DFT results

| Formula | Symmetry | System | Functional | Remark | Result |
|---|---|---|---|---|---|
| Cs2Mg3MoF12 | C2/m | - | r²SCAN+U | - | ΔEf -3.39 eV/atom |
| C5H6CoO4 | P2/c, no. 13 | - | hybrid DFT (HSE06) | - | calculated band-gap energy 5.14 eV |
| ilmenite-type ZnGeO3 | R-3, no. 148 | - | DFT (r2SCAN) | - | ΔEf -1.76 eV/atom |
| m-ZrO2 | - | complex of an O vacancy and Zr-site Ti | hybrid DFT (HSE06) | - | trap depth Ec − Et (2+/3+) 4.97 eV; trap level Et − Ev (+/2+) 3.18 eV; trap depth Ec − Et (+/2+) 2.03 eV; trap level Et − Ev (0/+) 4.17 eV; trap depth Ec − Et (0/+) 1.04 eV |
| C26H28O2S4 | P-1 | - | hybrid DFT (HSE06) | - | calculated minimum vertical gap between the valence and conduction bands 0.91 eV; calculated energy gap including spin-orbit interaction 0.91 eV |
| ScAuSn(110) [F-43m]/PtP2(110) [Pa-3] | - | - | r²SCAN+rVV10 with HSE06 band edges | - | valence band lineup (film measured from the substrate) 0.73 eV; conduction band lineup (film measured from the substrate) -0.87 eV |
| tetragonal rutile SnO2 | - | Sn vacancy | r²SCAN with HSE06 band edges | - | trap level Et − Ev (0/+) 1.34 eV; trap depth Ec − Et (0/+) 1.50 eV; trap level Et − Ev (2-/0) 2.11 eV; trap depth Ec − Et (2-/0) 0.73 eV; trap level Et − Ev (3-/2-) 2.15 eV; trap depth Ec − Et (3-/2-) 0.69 eV |
| Ba2CuGeSi2 | Imm2, no. 44 | spin-orbit: if heavy | phonons alone in r²SCAN, at 300 K | - | resistivity due to electron-phonon scattering at room temperature 90.51 μΩ-cm; electron MFP at room temperature 3.1 nm |
| YAlCO | R-3m, no. 166 | uniaxial [11-20] strain of -2.4% | DFT (PBEsol) | - | volume 13.0 Å3/atom |
| IrSbAs | P2_1/c, no. 14 | As vacancy | r²SCAN with HSE06 band edges | further charges may be stable | number of unpaired electrons in the 0 charge state 1; number of unpaired electrons in the -1 charge state 0.00 |
| NiAs2 on GaN(10-10) | - | - | DFT (r2SCAN) | - | interfacial energy per unit area (γ_int) 1.89 J m-2 |
| HfTi2Si2 | P4/mbm, no. 127 | - | DFT (r2SCAN) | metallic, and in good metals electrons carry most of the heat | Pugh's ratio B/G 1.40; vl 6.51 km s⁻¹; vt 3.94 km s⁻¹; vm 4.36 km s⁻¹; TD 514 K; minimum phonon thermal conductivity 1.3 W/(m·K) |
| C4H12Cl2FeO4 | P2_1/c, no. 14 | - | r²SCAN+rVV10 | - | conduction-band density-of-states effective mass 22 m0; 300 K effective density of conduction-band states NC 2.5e+21 cm^-3; CB1–CB2 separation within the CBM spin channel 0.25 eV; density-of-states mass md* for holes 27 m0; Nv at room temperature 3.6e+21 cm^-3; energy separation to the next valence band of the same spin 1.73 eV |
| Ga2AlAs2Bi | P3m1, no. 156 | - | DFT (PBEsol) | - | calculated band-gap energy 0.00 eV |
| La2PtGe3 | Fmmm, no. 69 | - | DFT (r2SCAN) | - | DOS at EF 0.53 per eV per atom |
| Pt(001)/tungsten carbide-structured TaN(10−10) interface | - | - | r²SCAN+rVV10 | - | interfacial distance 1.95 angstrom |